First-principles data

Task: estimate the r²SCAN+rVV10 result for Li₃Al₃SbAsTe₂Br₂ (space group Pmm2, orthorhombic).
Answer: total magnetization per formula unit 0.00 μ_B

Q: What does r2SCAN meta-GGA give for Zr₂Cd (space group I4/mmm, tetragonal)?
A: The total magnetization per formula unit is 0.00 μ_B.